## Cu₂NiCoMoNb₃ [#25]
DFT (PBEsol) results
net moment m per formula unit: 0.26 Bohr magnetons